## NbC (P6_3/mmc)
DFT (r2SCAN) results
theoretical density: 7.77 g/cm^3
formation energy with respect to competing phases: 18 meV per atom
cohesive energy: 7.65 eV/atom
density of states at the Fermi energy: 0.24 per eV per atom
experimental value: NbC (Fm-3m): density 7.8 g/cm³ (298 K); NbC (NaCl type, Fm-3m): cohesive energy 8.31 eV per atom

## TaPO2N2 (Cmcm)
r2SCAN+rVV10 results
theoretical density: 6.68 g/cm^3
formation energy with respect to competing phases: 52 meV per atom
cohesive energy: 6.31 eV/atom

## YTiB4 (P6/mmm)
DFT (r2SCAN) results
theoretical density: 4.90 g/cm^3
formation energy with respect to competing phases: 28 meV per atom
cohesive energy: 6.44 eV/atom
density of states at the Fermi energy: 0.24 per eV per atom

## TlPb2F5 (Cmcm)
DFT (r2SCAN) results
theoretical density: 8.07 g/cm^3
formation energy with respect to competing phases: 40 meV per atom
cohesive energy: 3.86 eV/atom

## Mg6N2Te3 (I4/mmm)
DFT (r2SCAN) results
theoretical density: 4.30 g/cm^3
cohesive energy: 3.31 eV/atom

## KUS2 (R-3m)
r2SCAN+rVV10 results
theoretical density: 5.34 g/cm^3
formation energy with respect to competing phases: -33 meV per atom
cohesive energy: 5.05 eV/atom
density of states at the Fermi energy: 0.11 per eV per atom

## CsSi (I-4)
r2SCAN+rVV10 results
theoretical density: 3.38 g/cm^3
cohesive energy: 2.92 eV/atom

## ScCuAl (Cmcm)
DFT (r2SCAN) results
theoretical density: 4.64 g/cm^3
formation energy with respect to competing phases: 28 meV per atom
cohesive energy: 4.30 eV/atom
density of states at the Fermi energy: 0.73 per eV per atom

## Fe2Cr3O12 (R32)
r2SCAN+U results
theoretical density: 2.87 g/cm^3

## RbGeI3 (Pm-3m)
r2SCAN+rVV10 results
theoretical density: 4.47 g/cm^3
formation energy with respect to competing phases: 41 meV per atom
cohesive energy: 2.70 eV/atom

## Sn2SbSe2I3 (Cmc2_1)
r2SCAN+rVV10 results
theoretical density: 5.63 g/cm^3
formation energy with respect to competing phases: 15 meV per atom
cohesive energy: 2.87 eV/atom

## NiF3 (R-3)
r2SCAN+U results
theoretical density: 4.48 g/cm^3
formation energy with respect to competing phases: -97 meV per atom

## Rb2CrVCl6 (C2/m)
r2SCAN+U+rVV10 results
theoretical density: 3.17 g/cm^3
formation energy with respect to competing phases: 3 meV per atom

## Nb2CN (R-3m)
DFT (r2SCAN) results
theoretical density: 7.94 g/cm^3
formation energy with respect to competing phases: 58 meV per atom
density of states at the Fermi energy: 0.29 per eV per atom

## Rb2OsTaO6 (Fm-3m)
DFT (r2SCAN) results
theoretical density: 8.36 g/cm^3
cohesive energy: 5.55 eV/atom

## Lu2Ge2O7 (C2/m)
DFT (r2SCAN) results
theoretical density: 6.76 g/cm^3
cohesive energy: 6.11 eV/atom